We ran evGW@r2SCAN on Rb4SSe [P4/mmm] (on the lattice of K4SSe) and found that its calculated Eg is 4.39 eV.
When RbCe(SO4)2·H2O [P21/c] is calculated with r2SCAN+U, the C46 is 5.0 GPa.
We ran r2SCAN on PdPt2Al2 [#127] and found that its electric field gradient Vzz at Pd is 2.51 ×10²¹ V/m², its EFG asymmetry parameter η at the Pd site is 0.00, its absolute value of the nuclear quadrupole coupling constant of palladium is 40.1 MHz, its highest Pd NQR frequency is 12.0 MHz, its electric field gradient Vzz at Al is -2.45 ×10²¹ V/m² and its EFG asymmetry parameter η at the Al site is 0.70.
We ran r2SCAN on Zr2FePdBi2 [#122] and found that its highest thickness-shear piezoelectric coupling K² is 9.7 %, its max. e31,f (clamped film) is 1.90 C/m2 and its maximum energy harvesting figure of merit is 11.2 GPa.
When Fe2CoMn2Ni [#99] (keeping the Fe2CoPt2Ni lattice) is calculated with rVV10, the calculated Eg is 0.00 eV.
We ran r2SCAN+rVV10 on Rb2Pb2PaS6 [#12] and found that its color coordinate L* is 52, its CIELAB a* is -1, its yellowness (b*) is -7 and its C* (CIELAB color) is 7.
When DyZnGa [#194] is calculated with r2SCAN (remark: metallic, and in good metals electrons carry most of the heat), the bulk modulus divided by modulus of rigidity is 1.29, the longitudinal speed of sound is 4.49 km s⁻¹, the transverse elastic wave velocity vt is 2.77 km s⁻¹, the average sound velocity is 3.06 km s⁻¹, the TD is 336 K and the κL,min is 0.76 W/m·K.
We ran r2SCAN+U on Mn2Ti3Sn(PO4)6 [#146] and found that its formation energy is -2.64 eV per atom.
We ran r2SCAN on Na2GeS3 [#14] and found that its net magnetic moment μ is 0.00 Bohr magnetons per atom.
We ran r2SCAN+D3(BJ) on infinite-layer SrCuO2 and found that its electronic DOS in a window of about ±0.4 eV centered on the Fermi energy is 0.175 states/eV per atom.
We ran r2SCAN on Ba(BF4)2 [#166] and found that its hull distance is 14 meV/atom, its atomisation energy per atom is 5.44 eV per atom and its mass density is 3.69 g/cc.
When Na2MoO4 [Fddd] is calculated with HSE06, the calculated Eg is 5.66 eV. When Na2MoO4 (Fd-3m) is measured, the optical gap is 4.57 eV (absorption edge from [F(R)hv]^2 plot, UV-Vis diffuse reflectance).